Simulation summary

## BaGeLi2SSe3 (space group No. 1)
r2SCAN results
volume of the conventional unit cell (Z = 1): 199.9 Å³
volume per atom: 24.98 Å³